monoclinic TaBiBa$_2$O$_6$ by r2SCAN => barium 5p occupation number per atom 5.9, VBM-referenced center of mass of the occupied Ba 5p partial DOS -11.91 eV, bismuth 6s occupation number per atom 1.8, VBM-referenced center of mass of the occupied Bi 6s partial DOS -8.44 eV, bismuth 6p occupation number per atom 1.3, VBM-referenced center of mass of the occupied Bi 6p partial DOS -4.78 eV
Y2RhPtIn4 in Amm2 by r2SCAN => yttrium 4d occupation number per atom 2.0, barycentre of the filled part of the Y 4d band referenced to the Fermi energy -2.42 eV, rhodium 4d occupation number per atom 8.5, barycentre of the filled part of the Rh 4d band referenced to the Fermi energy -2.25 eV, platinum 5d occupation number per atom 9.0, barycentre of the filled part of the Pt 5d band referenced to the Fermi energy -3.51 eV
AgRuP$_2$O$_8$ in C2/m by r2SCAN => silver 4d occupation number per atom 9.6, barycentre of the filled part of the Ag 4d band referenced to the Fermi energy -2.10 eV, ruthenium 4d occupation number per atom 5.7, barycentre of the filled part of the Ru 4d band referenced to the Fermi energy -4.40 eV, phosphorus 3p occupation number per atom 1.0, barycentre of the filled part of the P 3p band referenced to the Fermi energy -6.35 eV
CuRhNiNb in I$\bar{4}$m2 by r2SCAN => niobium 4d occupation number per atom 4.3, barycentre of the filled part of the Nb 4d band referenced to the Fermi energy -3.04 eV, nickel 3d occupation number per atom 8.8, barycentre of the filled part of the Ni 3d band referenced to the Fermi energy -1.99 eV, rhodium 4d occupation number per atom 8.3, barycentre of the filled part of the Rh 4d band referenced to the Fermi energy -3.05 eV
W2Mo in I4/mmm by r2SCAN => tungsten 5d occupation number per atom 4.9, barycentre of the filled part of the W 5d band referenced to the Fermi energy -3.19 eV, molybdenum 4d occupation number per atom 5.2, barycentre of the filled part of the Mo 4d band referenced to the Fermi energy -3.12 eV
Pd$_2$SrAs$_2$ in I4/mmm by r2SCAN => palladium 4d occupation number per atom 9.3, barycentre of the filled part of the Pd 4d band referenced to the Fermi energy -3.40 eV, arsenic 4s occupation number per atom 1.8, barycentre of the filled part of the As 4s band referenced to the Fermi energy -11.19 eV, arsenic 4p occupation number per atom 3.8, barycentre of the filled part of the As 4p band referenced to the Fermi energy -3.49 eV
Ba$_8$Sb$_5$Te in I$\bar{4}$ by r2SCAN+rVV10 => barium 5p occupation number per atom 6.0, barycentre of the filled part of the Ba 5p band referenced to the Fermi energy -13.24 eV, antimony 5s occupation number per atom 1.8, barycentre of the filled part of the Sb 5s band referenced to the Fermi energy -7.59 eV, antimony 5p occupation number per atom 4.9, barycentre of the filled part of the Sb 5p band referenced to the Fermi energy -0.74 eV
Pb5ZnGa6S15 in Ama2 by r2SCAN => lead 6s occupation number per atom 1.9, VBM-referenced center of mass of the occupied Pb 6s partial DOS -6.60 eV, lead 6p occupation number per atom 1.4, zinc 3d occupation number per atom 10, VBM-referenced center of mass of the occupied Zn 3d partial DOS -5.81 eV, gallium 4s occupation number per atom 1.0
In$_3$AgZr$_{12}$ in P4/mmm by r2SCAN => indium 5p occupation number per atom 2.5, barycentre of the filled part of the In 5p band referenced to the Fermi energy -2.29 eV
Sr2Pb2ErCu3O8 in P4/mmm, no. 123 by r2SCAN+U => copper 3d occupation number per atom 9.3, VBM-referenced center of mass of the occupied Cu 3d partial DOS -3.56 eV, oxygen 2p occupation number per atom 5.1, VBM-referenced center of mass of the occupied O 2p partial DOS -2.92 eV
In$_3$PtPd$_2$Zr$_3$ in P$\bar{6}$2m by r2SCAN => zirconium 4d occupation number per atom 2.9, barycentre of the filled part of the Zr 4d band referenced to the Fermi energy -2.31 eV, palladium 4d occupation number per atom 9.2, barycentre of the filled part of the Pd 4d band referenced to the Fermi energy -3.83 eV, platinum 5d occupation number per atom 8.9, barycentre of the filled part of the Pt 5d band referenced to the Fermi energy -3.94 eV
AlCo$_{28}$ in I$\bar{4}$3m by r2SCAN => cobalt 3d occupation number per atom 7.8, barycentre of the filled part of the Co 3d band referenced to the Fermi energy -3.00 eV, aluminum 3p occupation number per atom 2.7, barycentre of the filled part of the Al 3p band referenced to the Fermi energy -4.46 eV
LaAgIn in P-6m2 by r2SCAN => lanthanum 5d occupation number per atom 2.1, barycentre of the filled part of the La 5d band referenced to the Fermi energy -2.05 eV, lanthanum 4f occupation number per atom 0.1, barycentre of the filled part of the La 4f band referenced to the Fermi energy -1.27 eV, silver 4d occupation number per atom 9.7, barycentre of the filled part of the Ag 4d band referenced to the Fermi energy -5.02 eV
SrLi$_2$GeSe$_4$ in I$\bar{4}$2m by r2SCAN => germanium 4s occupation number per atom 1.3, VBM-referenced center of mass of the occupied Ge 4s partial DOS -9.37 eV, germanium 4p occupation number per atom 2.3, selenium 4p occupation number per atom 4.9, VBM-referenced center of mass of the occupied Se 4p partial DOS -1.94 eV
AlMo$_2$V$_3$ in P4/mmm by r2SCAN => vanadium 3d occupation number per atom 3.9, barycentre of the filled part of the V 3d band referenced to the Fermi energy -1.82 eV, molybdenum 4d occupation number per atom 5.4, barycentre of the filled part of the Mo 4d band referenced to the Fermi energy -2.32 eV, aluminum 3p occupation number per atom 2.5, barycentre of the filled part of the Al 3p band referenced to the Fermi energy -3.08 eV
BiFeB$_2$O$_6$ in R$\bar{3}$ by r2SCAN+U => bismuth 6s occupation number per atom 1.9, VBM-referenced center of mass of the occupied Bi 6s partial DOS -8.39 eV, bismuth 6p occupation number per atom 1.2, VBM-referenced center of mass of the occupied Bi 6p partial DOS -4.40 eV, iron 3d occupation number per atom 5.6, VBM-referenced center of mass of the occupied Fe 3d partial DOS -6.22 eV